r²SCAN run on Cs4NaGdO4 (P21212) (remark: the magnetic order is undecided) finished: net magnetic moment = 7.0 μB/formula unit
r²SCAN run on cadmium cobalt oxide (CdCo₂O₃) (No. 156) (remark: not the ground state) finished: magnetic moment = 6.01 μB per formula unit
r2SCAN+U+rVV10 run on thallium strontium chromium chloride (TlSrCrCl₆) (No. 163) finished: total magnetic moment = 0.00 μB/formula unit
r2SCAN+rVV10 run on Bi₂GeSe₅ (No. 11) finished: total magnetic moment = 0.00 μB/formula unit
PBE run on barium titanium sulfide (BaTi₆S₈) (No. 148) finished: magnetic moment per formula unit = 2.95 μB
r²SCAN run on CoIr2Ga3 (P4/mmm) finished: total magnetic moment per formula unit = 0.00 μB
r2SCAN+rVV10 run on radium cerium telluride (RaCe₂Te₃) (No. 164) finished: total spin moment = 2.62 μB/formula unit
r²SCAN run on thulium zirconium nitride (TmZr₆N₈) (No. 225) (remark: 4f moments left out) finished: total spin moment per formula unit = 0.00 μB
PBE+D3 run on CuBaB₂O₅ (No. 5) (remark: in its own antiferromagnetic order) finished: magnetic moment per formula unit = 0.00 μB
r2SCAN+U run on lutetium vanadium oxide (Lu₂V₂O₇) (No. 2) finished: total magnetic moment = 2.00 μB/formula unit
r2SCANh run on ZnBeTe2 (P-4m2) finished: magnetic moment = 0.00 μB/formula unit
r²SCAN run on Re₃Ti₃GeSi₂ (No. 189) finished: net magnetic moment = 0.00 μB/formula unit
r²SCAN run on Co-Fe compound CoFe (No. 67) (remark: another spin order may be lower) finished: total spin moment = 4.54 μB per formula unit
AM05+U run on EuC2 (C2/c) (remark: other calculations of this phase find no net moment) finished: total spin moment per formula unit = 6.95 μB
HISS run on holmium indium selenide (HoInSe₂) (No. 166) (remark: another spin order may be lower) finished: magnetic moment = 4.0 μB/formula unit
r²SCAN run on Ti-Mo-Tc compound Ti₂MoTc₂ (No. 166) finished: magnetic moment = 0.00 μB/formula unit
r²SCAN run on molybdenum iron indium nitride (MoFe₂InN) (No. 123) (remark: another spin order may be lower) finished: magnetic moment per formula unit = 4.08 μB
r²SCAN run on Ba₃KSiS₃ (No. 217) finished: total magnetic moment per formula unit = 0.00 μB
r2SCAN+U run on CoCrO₅P (No. 62) finished: total spin moment = 0.00 μB/formula unit
r²SCAN run on rubidium copper oxide (Rb₃Cu₅O₄) (No. 2) finished: net magnetic moment = 0.00 μB per formula unit
r²SCAN run on lutetium manganese cobalt silicide (Lu₆MnCo₉Si₂) (No. 164) finished: magnetic moment = 9.59 μB/formula unit
r2SCAN+U run on lithium chromium oxide (LiCr₂O₄) (No. 15) finished: magnetic moment = 0.00 μB/formula unit
r²SCAN run on SrZn2Sn2 (P21/m) finished: magnetic moment = 0.00 μB per formula unit
r2SCAN+U run on rubidium cobalt oxide (Rb₂CoO₃) (No. 12) finished: total magnetic moment = 0.00 μB per formula unit
PBEsol run on MnCo5Ga6 (Immm) (remark: other calculations of this phase find no net moment) finished: total magnetic moment = 0.71 μB per formula unit
r²SCAN run on Sc15Ru20In4Ga (I4/m) (remark: the magnetic order is undecided) finished: magnetic moment per formula unit = 3.28 μB
PBE run on Lu-Rh-Al compound Lu₂RhAl₂ (No. 71) finished: net magnetic moment = 0.00 μB per formula unit
r²SCAN run on Ni-Zn compound Ni₁₁Zn (No. 12) finished: total magnetic moment per formula unit = 7.25 μB
LAK run on zircon-type ytterbium vanadate finished: magnetic moment = 1.00 μB per formula unit
PBE run on yttrium orthotantalate (No. 141) finished: total spin moment = 0.00 μB per formula unit
r²SCAN run on CaYHf2N4 (Imma) finished: net magnetic moment = 0.00 μB per formula unit
r2SCAN+rVV10 run on inverse spinel cupric ferrite (No. 74) finished: net moment = 1.00 μB/formula unit